Computed values

crystal	symmetry	functional	result	experiment
C$_3$H$_9$AsN$_6$O$_4$	P$\bar{1}$, triclinic	r²SCAN+rVV10 shifted to the HSE06 gap	refractive index in the long-wavelength limit 1.68; ε$_{inf}$ 2.83; n at 589 nm 1.71; static electronic birefringence 0.283; birefringence value (Δn) at λ = 589 nm 0.308; Abbe's number 37	-
Ruddlesden-Popper Ba$_2$S$_4$Zr	-	r²SCAN+rVV10 shifted to the HSE06 gap	refractive index in the long-wavelength limit 2.52; ε$_{inf}$ 6.37; n at 589 nm 2.79; static electronic birefringence 0.030; birefringence value (Δn) at λ = 589 nm 0.024; direct absorption onset at α = 1 μm⁻¹ 1.67 eV	-
EuCm$_3$V$_4$O$_{16}$	C222, orthorhombic	r²SCAN shifted to the HSE06 gap	refractive index in the long-wavelength limit 1.99; ε$_{inf}$ 3.97; n at 589 nm 2.04; static electronic birefringence 0.137; birefringence value (Δn) at λ = 589 nm 0.151; Abbe's number 20	-
Cl$_{12}$Cs$_4$PbSn$_3$	Im$\bar{3}$m, cubic	r²SCAN+rVV10 shifted to the HSE06 gap	refractive index in the long-wavelength limit 2.14; ε$_{inf}$ 4.59; n at 589 nm 2.36; direct absorption onset at α = 1 μm⁻¹ 1.50 eV; calculated absorption onset relative to the band gap 0.02 eV; direct absorption onset at α = 10 μm⁻¹ 2.52 eV	-
BaP$_{10}$	Cmc2$_1$, orthorhombic	r²SCAN shifted to the HSE06 gap	refractive index in the long-wavelength limit 2.99; ε$_{inf}$ 8.94; n at 589 nm 3.59; static electronic birefringence 0.256; birefringence value (Δn) at λ = 589 nm 0.692; direct absorption onset at α = 1 μm⁻¹ 2.05 eV	-
K2Tc3S6	C2/c	r²SCAN shifted to the HSE06 gap	refractive index in the long-wavelength limit 2.97; ε$_{inf}$ 8.83; n at 589 nm 3.76; static electronic birefringence 0.124; birefringence value (Δn) at λ = 589 nm 0.392; direct absorption onset at α = 1 μm⁻¹ 1.88 eV	-
CdK$_2$Pb	Cmcm, orthorhombic	r²SCAN shifted to the HSE06 gap	refractive index in the long-wavelength limit 3.80; ε$_{inf}$ 14.4; n at 589 nm 2.81; static electronic birefringence 0.921; birefringence value (Δn) at λ = 589 nm 1.050; direct absorption onset at α = 1 μm⁻¹ 0.46 eV	-
NaCeMnWO6	R3m	r²SCAN+U shifted to the HSE06 gap	refractive index in the long-wavelength limit 2.14; ε$_{inf}$ 4.59; n at 589 nm 2.24; static electronic birefringence 0.039; birefringence value (Δn) at λ = 589 nm 0.036; direct absorption onset at α = 1 μm⁻¹ 2.73 eV	-
MgZnF4	Pnc2	r²SCAN shifted to the HSE06 gap	refractive index in the long-wavelength limit 1.44; ε$_{inf}$ 2.08; n at 589 nm 1.45; static electronic birefringence 0.011; birefringence value (Δn) at λ = 589 nm 0.012; Abbe's number 110	MgZnF4 (phase not stated): refractive index = 1.41 (single crystal, at 589 nm, along c)
AsBiIr$_2$Zr$_2$	Pm, monoclinic	r²SCAN shifted to the HSE06 gap	refractive index in the long-wavelength limit 4.04; ε$_{inf}$ 16.3; n at 589 nm 4.67; static electronic birefringence 0.016; birefringence value (Δn) at λ = 589 nm 0.047; direct absorption onset at α = 1 μm⁻¹ 0.92 eV	-
BaO$_{18}$V$_{13}$	P1, triclinic	r²SCAN+U shifted to the HSE06 gap	refractive index in the long-wavelength limit 2.67; ε$_{inf}$ 7.13; n at 589 nm 2.58; static electronic birefringence 0.347; birefringence value (Δn) at λ = 589 nm 0.592; direct absorption onset at α = 1 μm⁻¹ 1.58 eV	-
BrFrI$_2$Pb	P4/mmm, tetragonal	r²SCAN+rVV10 shifted to the HSE06 gap	refractive index in the long-wavelength limit 2.26; ε$_{inf}$ 5.13; n at 589 nm 2.64; static electronic birefringence 0.184; birefringence value (Δn) at λ = 589 nm 0.346; direct absorption onset at α = 1 μm⁻¹ 1.87 eV	-
Li$_2$OS$_2$Ti	P2$_1$/c, monoclinic	r²SCAN shifted to the HSE06 gap	refractive index in the long-wavelength limit 2.23; ε$_{inf}$ 4.98; n at 589 nm 2.36; static electronic birefringence 0.292; birefringence value (Δn) at λ = 589 nm 0.381; Abbe's number 12	-
Mg$_2$O$_6$SbV	R3, rhombohedral	r²SCAN shifted to the HSE06 gap	refractive index in the long-wavelength limit 1.89; ε$_{inf}$ 3.57; n at 589 nm 1.92; static electronic birefringence 0.013; birefringence value (Δn) at λ = 589 nm 0.014; Abbe's number 33	-
MgCr2O4	Cmcm	r²SCAN+U shifted to the HSE06 gap	refractive index in the long-wavelength limit 2.10; ε$_{inf}$ 4.43; n at 589 nm 2.15; static electronic birefringence 0.020; birefringence value (Δn) at λ = 589 nm 0.024; Abbe's number 31	MgCr2O4 (picrochromite, cubic, Fd-3m): refractive index = 2 (at 589 nm)
Cs3TlTe2O8	P-3m1	r²SCAN shifted to the HSE06 gap	refractive index in the long-wavelength limit 1.80; ε$_{inf}$ 3.23; n at 589 nm 1.84; static electronic birefringence 0.040; birefringence value (Δn) at λ = 589 nm 0.044; Abbe's number 22	-